First-principles data

BaCa2Br6 (P-31m), +2.4% uniaxial strain along [0001], other dimensions held | DFT (PBEsol) | lowest optical phonon at the zone centre (negative if imaginary): 25.76 cm⁻¹
Hf2Al (No. 194) | DFT-LDA | lowest optical phonon at the zone centre (negative if imaginary): 79.94 cm⁻¹
Cu2GeSe3 (Cmc21) | PET-MAD-S 1.6 (machine-learned potential) | lowest optical phonon at the zone centre (negative if imaginary): 47.35 cm⁻¹ | mean lattice thermal conductivity at 300 K: 3.720 W/(m K) | mean lattice thermal conductivity at 300 K with a single isotope of each element: 3.756 W/(m K) [measured: Cu2GeSe3 (low-temperature modification): thermal conductivity = 2.4 W/(m K) (sample with excess Se)]
La3YO (No. 221), under 0.5 GPa pressure | hybrid DFT (HSE06) | lowest optical phonon at the zone centre (negative if imaginary): 94.95 cm⁻¹
GaAl2P3 (I-4m2), at 0.5 GPa | DFT (r2SCAN) | lowest optical phonon at the zone centre (negative if imaginary): 103.3 cm⁻¹ | mean lattice thermal conductivity at 300 K: 47.65 W/(m K) | lattice thermal conductivity across the c axis at 300 K: 53.71 W/(m K) | mean lattice thermal conductivity at 300 K with a single isotope of each element: 48.79 W/(m K)
Ba3B2Ti3O12 (P-62m), +1.6% biaxial strain in the (0001) plane, other dimensions held | DFT (r2SCAN) | lowest optical phonon at the zone centre (negative if imaginary): -168.3 cm⁻¹ | mean electronic relative permittivity: 4.560 | long-wavelength refractive index (mean over directions): 2.135 | birefringence (extraordinary less ordinary index): 0.177
CuZn2WAs4 (No. 121) | DFT (r2SCAN) | lowest optical phonon at the zone centre (negative if imaginary): 55.55 cm⁻¹
CdHg5Se2Te4 (No. 8) | DFT (r2SCAN) | lowest optical phonon at the zone centre (negative if imaginary): 18.05 cm⁻¹
Sr2Ru4Si2AsP (No. 38), ε_[010] = -1%, uniaxial | MACE-MPA-0 (machine-learned potential) | lowest optical phonon at the zone centre (negative if imaginary): 94.00 cm⁻¹
Ti2Nb2N3 (No. 139) | DFT (PBEsol) | lowest optical phonon at the zone centre (negative if imaginary): 150.2 cm⁻¹ | resistivity from phonons at 300 K (in the basal plane): 25.77 μΩ cm | resistivity from phonons at 300 K (along c): 28.22 μΩ cm | electron-phonon coupling constant λ: 0.563 | electrons' mean free path at 300 K: 4.286 nm
CrNi4 (No. 87), same cell size and shape as MoNi4 | DFT (PBEsol) | lowest optical phonon at the zone centre (negative if imaginary): 183.7 cm⁻¹
RbMg4P2As (No. 123), ε_[100] = +1.2%, uniaxial | hybrid DFT (HSE06) | lowest optical phonon at the zone centre (negative if imaginary): 25.38 cm⁻¹
BaScF5 (No. 123) | PET-MAD-S 1.6 (machine-learned potential) | lowest optical phonon at the zone centre (negative if imaginary): 102.5 cm⁻¹
ScGaAl2N4 (No. 65), under 4 GPa pressure | DFT (PBEsol) | lowest optical phonon at the zone centre (negative if imaginary): 184.1 cm⁻¹ | mean lattice thermal conductivity at 300 K: 17.58 W/(m K) | mean lattice thermal conductivity at 300 K with a single isotope of each element: 17.69 W/(m K)
Mg3Cd2HgTe6 (No. 156) | DFT (PBEsol) | lowest optical phonon at the zone centre (negative if imaginary): 16.65 cm⁻¹
HfTeH2 (No. 166) | r²SCAN+rVV10 | lowest optical phonon at the zone centre (negative if imaginary): 37.44 cm⁻¹
VCoSi (No. 216), (001) plane strained biaxially by +2.4%, remaining dimensions unchanged | DFT (r2SCAN) | lowest optical phonon at the zone centre (negative if imaginary): 275.7 cm⁻¹
NbWRu6Si4 (No. 139), ε_[001] = +1%, uniaxial | PET-OMAD-S (machine-learned potential) | lowest optical phonon at the zone centre (negative if imaginary): -93.11 cm⁻¹
Ti4Ga3Hg (No. 139) | MACE-MPA-0 (machine-learned potential) | lowest optical phonon at the zone centre (negative if imaginary): 83.95 cm⁻¹
SrAuP (No. 119) | MACE-MPA-0 (machine-learned potential) | lowest optical phonon at the zone centre (negative if imaginary): 50.19 cm⁻¹
HfLu2Au (No. 123) | DFT (PBEsol) | lowest optical phonon at the zone centre (negative if imaginary): 74.36 cm⁻¹
C10H8P3O6V (C2) | rVV10 | lowest optical phonon at the zone centre (negative if imaginary): -210.3 cm⁻¹
In6PAs2Sb3 (P3m1) | PET-MAD-S 1.6 (machine-learned potential) | lowest optical phonon at the zone centre (negative if imaginary): 24.51 cm⁻¹ | mean lattice thermal conductivity at 300 K: 9.483 W/(m K) | lattice thermal conductivity across the c axis at 300 K: 10.12 W/(m K) | lattice thermal conductivity along the c axis at 300 K: 8.205 W/(m K) | mean lattice thermal conductivity at 300 K with a single isotope of each element: 9.520 W/(m K)
MgYGaO4 (Imma) | DFT (r2SCAN) | lowest optical phonon at the zone centre (negative if imaginary): 69.95 cm⁻¹ | mean lattice thermal conductivity at 300 K: 6.924 W/(m K) | mean lattice thermal conductivity at 300 K with a single isotope of each element: 6.943 W/(m K)
AgCuMgSiS4 (I-4) | PET-OMAD-S+D3(BJ) (machine-learned potential) | lowest optical phonon at the zone centre (negative if imaginary): 63.93 cm⁻¹
HfZrW2V4Ge4 (No. 107) | PET-OMat-S (machine-learned potential) | lowest optical phonon at the zone centre (negative if imaginary): 14.48 cm⁻¹
BaAu2Bi2 (No. 11), same cell size and shape as BaAu2Sb2 | PET-OMat-S (machine-learned potential) | lowest optical phonon at the zone centre (negative if imaginary): 29.41 cm⁻¹
CrTiSi3C5 (P3m1) | DFT (r2SCAN) | lowest optical phonon at the zone centre (negative if imaginary): 88.68 cm⁻¹
Si3C (No. 164), ε_[11-20] = +2%, uniaxial | hybrid DFT (HSE06) | lowest optical phonon at the zone centre (negative if imaginary): 82.59 cm⁻¹
In4LiI5 (No. 166), same cell size and shape as Ag4LiI5 | PET-OMat-S (machine-learned potential) | lowest optical phonon at the zone centre (negative if imaginary): 42.60 cm⁻¹
IrO2 (No. 136), sheared by +1.12% between the [100] and [001] axes | hybrid DFT (HSE06) | lowest optical phonon at the zone centre (negative if imaginary): 190.9 cm⁻¹
TaNb2HfN4 (No. 25) | PET-OMAD-S (machine-learned potential) | lowest optical phonon at the zone centre (negative if imaginary): 139.4 cm⁻¹